CrB (Cmcm), Cr 2p core level, reference: chromium, in space group 229
functional: r2SCAN
binding energy EB (EF = 0): 573.89 eV
core-level binding energy shift: -0.37 eV
core-level shift in the initial-state approximation: 0.05 eV
relaxation contribution to the binding energy shift: -0.43 eV

Ca3Hg (Cmcm)
functional: PBEsol
heat of formation: -0.34 eV per atom
expt.: Ca3Hg (Pnma): formation enthalpy = -118 kJ/mol (298 K, Knudsen effusion mass spectrometry)